DFT results

Formula & Space group & Case & Method & Remark & Result & observed \\
\hline
AgZnAuSiTe4 & I-4 & temperature: 300 & r2SCAN+rVV10 & - & lattice thermal conductivity in its best direction at 300 K by the Boltzmann equation in r2SCAN 0.45 W/(m K); mean lattice thermal conductivity with one isotope of each element at 300 K by the Boltzmann equation in r2SCAN 0.42 W/(m K); share of the heat-carrying phonons' scattering that is by four-phonon collisions at 300 K by the Boltzmann equation in r2SCAN 29.7 %; free path beyond which half of the heat is carried at 300 K by the Boltzmann equation in r2SCAN 4.3 nm; lattice thermal conductivity along a at 300 K by the Boltzmann equation in r2SCAN 0.45 W/(m K); lattice thermal conductivity along b at 300 K by the Boltzmann equation in r2SCAN 0.45 W/(m K) & - \\
LaMgIO6 & No. 149 & temperature: 300 & DFT (r2SCAN) & - & lattice thermal conductivity in its best direction at 300 K by the Boltzmann equation in r2SCAN 6.39 W/(m K); mean lattice thermal conductivity with one isotope of each element at 300 K by the Boltzmann equation in r2SCAN 6.36 W/(m K); share of the heat-carrying phonons' scattering that is by four-phonon collisions at 300 K by the Boltzmann equation in r2SCAN 3.8 %; free path beyond which half of the heat is carried at 300 K by the Boltzmann equation in r2SCAN 29.8 nm; lattice thermal conductivity along a at 300 K by the Boltzmann equation in r2SCAN 6.39 W/(m K); lattice thermal conductivity along b at 300 K by the Boltzmann equation in r2SCAN 6.39 W/(m K) & - \\
monazite lanthanum(III) phosphate & - & - & DFT (r2SCAN) & - & lattice thermal conductivity in its best direction at 300 K by the Boltzmann equation in r2SCAN 4.36 W/(m K) & - \\
NbICl3 & Immm & - & r2SCAN+rVV10 & - & lattice thermal conductivity in its best direction at 300 K by the Boltzmann equation in r2SCAN 3.64 W/(m K) & - \\
NiPd3O8 & No. 166 & temperature: 300 & DFT (r2SCAN) & - & lattice thermal conductivity in its best direction at 300 K by the Boltzmann equation in r2SCAN 79.72 W/(m K); mean lattice thermal conductivity with one isotope of each element at 300 K by the Boltzmann equation in r2SCAN 89.85 W/(m K); share of the heat-carrying phonons' scattering that is by four-phonon collisions at 300 K by the Boltzmann equation in r2SCAN 2.0 %; free path beyond which half of the heat is carried at 300 K by the Boltzmann equation in r2SCAN 216.6 nm; lattice thermal conductivity along a at 300 K by the Boltzmann equation in r2SCAN 79.72 W/(m K); lattice thermal conductivity along b at 300 K by the Boltzmann equation in r2SCAN 79.72 W/(m K) & - \\
Ca5Si2N6 & No. 12 & temperature: 300 & DFT (r2SCAN) & - & lattice thermal conductivity in its best direction at 300 K by the Boltzmann equation in r2SCAN 2.61 W/(m K); share of the heat-carrying phonons' scattering that is by four-phonon collisions at 300 K by the Boltzmann equation in r2SCAN 15.5 %; free path beyond which half of the heat is carried at 300 K by the Boltzmann equation in r2SCAN 3.1 nm & - \\
AlSiPN4 & P21/m & temperature: 300, grain: 20 & DFT (r2SCAN) & - & lattice thermal conductivity in its best direction at 300 K by the Boltzmann equation in r2SCAN 167.20 W/(m K); mean lattice thermal conductivity with one isotope of each element at 300 K by the Boltzmann equation in r2SCAN 109.15 W/(m K); share of the heat-carrying phonons' scattering that is by four-phonon collisions at 300 K by the Boltzmann equation in r2SCAN 2.4 %; free path beyond which half of the heat is carried at 300 K by the Boltzmann equation in r2SCAN 193.6 nm; lattice thermal conductivity along a at 300 K by the Boltzmann equation in r2SCAN 76.36 W/(m K); lattice thermal conductivity along b at 300 K by the Boltzmann equation in r2SCAN 167.20 W/(m K) & - \\
Ca3ZnO4 & R-3c & - & DFT (r2SCAN) & - & lattice thermal conductivity in its best direction at 300 K by the Boltzmann equation in r2SCAN 2.34 W/(m K) & - \\
AlF3 & Fd-3m & temperature: 300, grain: 1 & DFT (r2SCAN) & - & lattice thermal conductivity in its best direction at 300 K by the Boltzmann equation in r2SCAN 13.92 W/(m K); mean lattice thermal conductivity with one isotope of each element at 300 K by the Boltzmann equation in r2SCAN 13.92 W/(m K); share of the heat-carrying phonons' scattering that is by four-phonon collisions at 300 K by the Boltzmann equation in r2SCAN 4.3 %; free path beyond which half of the heat is carried at 300 K by the Boltzmann equation in r2SCAN 53.3 nm; lattice thermal conductivity along a at 300 K by the Boltzmann equation in r2SCAN 13.92 W/(m K); lattice thermal conductivity along b at 300 K by the Boltzmann equation in r2SCAN 13.92 W/(m K) & AlF3 (phase not stated): thermal conductivity 0.31 W/(m K) (cross-plane, 0.194-0.544 um film on sapphire) \\
Ag2CuTaTe4 & P-42m & temperature: 300 & DFT (r2SCAN) & - & lattice thermal conductivity in its best direction at 300 K by the Boltzmann equation in r2SCAN 3.22 W/(m K); mean lattice thermal conductivity with one isotope of each element at 300 K by the Boltzmann equation in r2SCAN 2.68 W/(m K); share of the heat-carrying phonons' scattering that is by four-phonon collisions in r2SCAN at 300 K 16 %; free path beyond which half of the heat is carried at 300 K by the Boltzmann equation in r2SCAN 118.1 nm; lattice thermal conductivity along a at 300 K by the Boltzmann equation in r2SCAN 2.39 W/(m K); lattice thermal conductivity along b at 300 K by the Boltzmann equation in r2SCAN 2.39 W/(m K) & - \\
Cs2ZnSnTe4 & C2/c & temperature: 300 & r2SCAN+rVV10 & - & lattice thermal conductivity in its best direction at 300 K by the Boltzmann equation in r2SCAN 0.30 W/(m K); mean lattice thermal conductivity with one isotope of each element at 300 K by the Boltzmann equation in r2SCAN 0.26 W/(m K); share of the heat-carrying phonons' scattering that is by four-phonon collisions at 300 K by the Boltzmann equation in r2SCAN 21.9 %; free path beyond which half of the heat is carried at 300 K by the Boltzmann equation in r2SCAN 10.6 nm; lattice thermal conductivity along a at 300 K by the Boltzmann equation in r2SCAN 0.29 W/(m K); lattice thermal conductivity along b at 300 K by the Boltzmann equation in r2SCAN 0.28 W/(m K) & - \\
ThMo6Se2S6 & No. 148 & temperature: 300 & DFT (r2SCAN) & - & lattice thermal conductivity in its best direction at 300 K by the Boltzmann equation in r2SCAN 4.05 W/(m K); mean lattice thermal conductivity with one isotope of each element at 300 K by the Boltzmann equation in r2SCAN 3.54 W/(m K); share of the heat-carrying phonons' scattering that is by four-phonon collisions at 300 K by the Boltzmann equation in r2SCAN 8.7 %; free path beyond which half of the heat is carried at 300 K by the Boltzmann equation in r2SCAN 40.0 nm; lattice thermal conductivity along a at 300 K by the Boltzmann equation in r2SCAN 3.17 W/(m K); lattice thermal conductivity along b at 300 K by the Boltzmann equation in r2SCAN 3.17 W/(m K) & - \\
K6Mg3As4S16 & No. 220 & temperature: 300 & DFT (r2SCAN) & - & lattice thermal conductivity in its best direction at 300 K by the Boltzmann equation in r2SCAN 0.89 W/(m K); mean lattice thermal conductivity with one isotope of each element at 300 K by the Boltzmann equation in r2SCAN 0.90 W/(m K); share of the heat-carrying phonons' scattering that is by four-phonon collisions at 300 K by the Boltzmann equation in r2SCAN 9.6 %; free path beyond which half of the heat is carried at 300 K by the Boltzmann equation in r2SCAN 50.7 nm; lattice thermal conductivity along a at 300 K by the Boltzmann equation in r2SCAN 0.89 W/(m K); lattice thermal conductivity along b at 300 K by the Boltzmann equation in r2SCAN 0.89 W/(m K) & - \\
ordered BeSe0.5S0.5 & No. 112 & - & DFT (r2SCAN) & - & lattice thermal conductivity in its best direction at 300 K by the Boltzmann equation in r2SCAN 53.28 W/(m K) & - \\
Bi6WO12 & No. 148 & temperature: 300 & r2SCAN+rVV10 & - & lattice thermal conductivity in its best direction at 300 K by the Boltzmann equation in r2SCAN 2.49 W/(m K); mean lattice thermal conductivity with one isotope of each element at 300 K by the Boltzmann equation in r2SCAN 1.96 W/(m K); share of the heat-carrying phonons' scattering that is by four-phonon collisions at 300 K by the Boltzmann equation in r2SCAN 13.1 %; free path beyond which half of the heat is carried at 300 K by the Boltzmann equation in r2SCAN 14.3 nm; lattice thermal conductivity along a at 300 K by the Boltzmann equation in r2SCAN 1.69 W/(m K); lattice thermal conductivity along b at 300 K by the Boltzmann equation in r2SCAN 1.69 W/(m K) & - \\
half-Heusler HfIrSb & - & temperature: 300 & DFT (r2SCAN) & - & lattice thermal conductivity in its best direction at 300 K by the Boltzmann equation in r2SCAN 22.33 W/(m K); mean lattice thermal conductivity with one isotope of each element at 300 K by the Boltzmann equation in r2SCAN 22.82 W/(m K); share of the heat-carrying phonons' scattering that is by four-phonon collisions at 300 K by the Boltzmann equation in r2SCAN 7.1 %; free path beyond which half of the heat is carried at 300 K by the Boltzmann equation in r2SCAN 55.1 nm; lattice thermal conductivity along a at 300 K by the Boltzmann equation in r2SCAN 22.33 W/(m K); lattice thermal conductivity along b at 300 K by the Boltzmann equation in r2SCAN 22.33 W/(m K) & - \\
MgIn2SnAs4 & No. 121 & - & r2SCAN+rVV10 & - & lattice thermal conductivity in its best direction at 300 K by the Boltzmann equation in r2SCAN 12.66 W/(m K) & - \\
Cu2In2Te3S & C2 & - & r2SCAN+rVV10 & - & lattice thermal conductivity in its best direction at 300 K by the Boltzmann equation in r2SCAN 5.82 W/(m K) & - \\
TiGe3O8 & No. 65 & temperature: 300 & DFT (r2SCAN) & - & lattice thermal conductivity in its best direction at 300 K by the Boltzmann equation in r2SCAN 29.31 W/(m K); mean lattice thermal conductivity with one isotope of each element at 300 K by the Boltzmann equation in r2SCAN 24.29 W/(m K); share of the heat-carrying phonons' scattering that is by four-phonon collisions at 300 K by the Boltzmann equation in r2SCAN 3.9 %; free path beyond which half of the heat is carried at 300 K by the Boltzmann equation in r2SCAN 45.3 nm; lattice thermal conductivity along a at 300 K by the Boltzmann equation in r2SCAN 20.91 W/(m K); lattice thermal conductivity along b at 300 K by the Boltzmann equation in r2SCAN 20.68 W/(m K) & - \\
FeCrTeO6 & No. 113 & temperature: 300 & DFT (r2SCAN) & without scattering by spins & lattice thermal conductivity in its best direction at 300 K by the Boltzmann equation in r2SCAN 20.69 W/(m K); mean lattice thermal conductivity with one isotope of each element at 300 K by the Boltzmann equation in r2SCAN 20.41 W/(m K); lattice thermal conductivity along a at 300 K by the Boltzmann equation in r2SCAN 19.82 W/(m K); lattice thermal conductivity along b at 300 K by the Boltzmann equation in r2SCAN 19.82 W/(m K); lattice thermal conductivity along c at 300 K by the Boltzmann equation in r2SCAN 20.69 W/(m K) & - \\